First-principles data

V0.75Ge0.25O2 [Pmma], random alloy by HSE06 → computed VBM–CBM gap 1.79 eV
KLiInBr3 [P2_1/m] by HSE06 → computed VBM–CBM gap 3.77 eV
Al2B3N4As [Imm2] by rev-vdW-DF2 → computed VBM–CBM gap 0.00 eV
Sm-124 (Ba2SmCu4O8) by r²SCAN (remark: 4f levels left out) → computed VBM–CBM gap 0.00 eV
ordered Ge0.5Sn0.5STe [P3m1] by HSE06+D3(BJ) → computed VBM–CBM gap 0.00 eV
Al6N3P2As [Pm] by HSE06 → computed VBM–CBM gap 0.43 eV
CaGeF6 [Fm-3m] by HSE06 → computed VBM–CBM gap 8.82 eV
Cs2MnTiTe4 [Fddd] by HSE06 → computed VBM–CBM gap 1.36 eV
SrPb2F6 [Immm] by HISS+SOC → computed VBM–CBM gap 6.04 eV
NpH2F4 [P2/m] by r2SCAN+rVV10 → computed VBM–CBM gap 1.21 eV
ordered KLi2P0.5Sb0.5 [Pmm2] by HSE06 → computed VBM–CBM gap 1.32 eV
Sr2YRhO6 [Fm-3m] by r²SCAN → computed VBM–CBM gap 0.00 eV
Y5ZrBi6 [C2/m] by r2SCAN+rVV10 → computed VBM–CBM gap 0.00 eV
TiRhCoZn (110) surface [F-43m], d_slab = 4.2 Å by HSE06 → computed VBM–CBM gap 0.00 eV
HfTe2S [P21/m] by vdW-DF-cx → computed VBM–CBM gap 0.00 eV
BaSrTe2 [P4/mmm], at 3 GPa by MVS → computed VBM–CBM gap 2.16 eV
CdPtF6 [R-3] by HSE06 → computed VBM–CBM gap 4.46 eV
SnSe5 [C2/m] by r2SCAN+rVV10 → computed VBM–CBM gap 0.49 eV
Zn20Si20AsN39 [P1] by DD-RSH-CAM with spin-orbit coupling → computed VBM–CBM gap 3.88 eV
K2PbSnGeSe4 [Cm] by HSE06 → computed VBM–CBM gap 1.27 eV
BaErAgSe3 [Cmcm] by r2SCAN+rVV10 (remark: 4f levels left out) → computed VBM–CBM gap 1.58 eV
LaGdO3 [P-3m1], random alloy by HSE06 → computed VBM–CBM gap 5.39 eV
ScHf2Sb [Cmcm] by r²SCAN → computed VBM–CBM gap 0.00 eV
RbLaReTcO6 [C2/m] by HSE06 → computed VBM–CBM gap 1.80 eV
La2Te2S [R-3m] by SCAN+rVV10 → computed VBM–CBM gap 1.32 eV
TiSnSe4 [C2/m] by HSE06 → computed VBM–CBM gap 0.00 eV
MgCN2 [R-3m] by r²SCAN → computed VBM–CBM gap 4.29 eV
Fr2Rb3F6 [C2/m] by r²SCAN → computed VBM–CBM gap 0.00 eV
Cd0.979Sr0.021S [P6_3mc], random alloy by HSE06 → computed VBM–CBM gap 2.26 eV
LaAu2GaSi [P4/nmm] by HSE06 → computed VBM–CBM gap 0.00 eV
In2AlF5 [Cmcm] by r2SCAN+rVV10 → computed VBM–CBM gap 2.69 eV
Bi4Sb3Se [Pm] by HSE06 (remark: doubtful: it relaxed to a cell whose proportions differ from the given one's by over 8%) → computed VBM–CBM gap 0.00 eV